First-principles data

With r²SCAN with HSE06 band edges, we obtain for S vacancy in CuCdGaS3 (Cm) (site 2a at 0.51 0 0.23, in the growth that favours it most) a defect formation energy at mid-gap of 1.48 eV.
Calculations on interstitial H in Cu2HfSe3 (C2/m) (in the growth that favours it most) with r²SCAN with HSE06 band edges yield a defect formation energy at mid-gap of 1.77 eV.
With r²SCAN+rVV10 with HSE06 band edges, we obtain for hydrogen at an interstitial site in monoclinic ordered SnTe0.5S1.5 (C2/m) (under the most favorable growth conditions for the defect) a defect formation energy at mid-gap of 0.74 eV.
With r²SCAN+rVV10 with HSE06 band edges, we obtain for magnesium replacing copper in tetragonal CuAlSnSe4 (I-4) (under the most favorable growth conditions for the defect) a defect formation energy at mid-gap of 0.46 eV.
Calculations on Bi vacancy in AgBi2InS5 (Cmc21) (site 4a at 0 0.35 0.28, in the growth that favours it most) with r²SCAN with HSE06 band edges (remark: further charges may be stable) yield a defect formation energy at mid-gap of 0.52 eV.
With r²SCAN with HSE06 band edges, we obtain for Ge on Be's site in BeGeAs2 (I-42d) (in the growth that favours it most) (remark: further charges may be stable) a defect formation energy at mid-gap of 1.32 eV.
With r²SCAN+rVV10 with HSE06 band edges, we obtain for a selenium antisite on the cadmium site in tetragonal ordered CdTe0.5Se0.5 (I-42d) (under the most favorable growth conditions for the defect) (remark: further charges may be stable) a defect formation energy at mid-gap of 1.94 eV.
With r²SCAN with HSE06 band edges, we obtain for the zinc vacancy in alpha-ZnP2 (under the most favorable growth conditions for the defect) (remark: further charges may be stable) a defect formation energy at mid-gap of 2.03 eV.
Calculations on oxygen replacing arsenic in monoclinic Sr3Si2As4 (C2/c) (8f site at (0.24, 0.43, 0.25), most favorable growth conditions for the defect) with r²SCAN+rVV10 with HSE06 band edges yield a defect formation energy at mid-gap of 1.46 eV.
With r²SCAN+rVV10 with HSE06 band edges, we obtain for fluorine replacing sulfur in orthorhombic Ag2SnSe2S (Cmc21) (under the most favorable growth conditions for the defect) a defect formation energy at mid-gap of 1.19 eV.
With r²SCAN with HSE06 band edges, we obtain for a gallium antisite on the zinc site in tetragonal ZnGa2SiAs4 (I-42m) (under the most favorable growth conditions for the defect) a defect formation energy at mid-gap of 0.43 eV.
Calculations on I vacancy in Na2PbI4 (Cmmm) (site 4g at 0.24 0 0, in the growth that favours it most) with r²SCAN+rVV10 with HSE06 band edges (remark: further charges may be stable) yield a defect formation energy at mid-gap of 1.16 eV.
With r²SCAN with HSE06 band edges, we obtain for Ti on Ta's site in SrGaTaO5 (C2/c) (in the growth that favours it most) a defect formation energy at mid-gap of 0.47 eV.
Calculations on the molybdenum vacancy in trigonal ordered MoSe0.5S1.5 (P3m1) (Wyckoff position 1b at (1/3, 2/3, 0.49), growth conditions that minimize the defect formation energy) with r²SCAN+rVV10 with HSE06 band edges yield a defect formation energy at mid-gap of 4.19 eV.
With r²SCAN+rVV10 with HSE06 band edges, we obtain for nitrogen replacing selenium in orthorhombic BaYCuSe3 (Cmcm) (growth environment most conducive to this defect, lattice site 4c (0, 0.93, 0.25)) (remark: further charges may be stable) a defect formation energy at mid-gap of 2.38 eV.
Calculations on O vacancy in Mg3TeO6 (R-3) (site 18f at 0.03 0.2 0.4, in the growth that favours it most) with r²SCAN with HSE06 band edges (remark: further charges may be stable) yield a defect formation energy at mid-gap of 1.96 eV.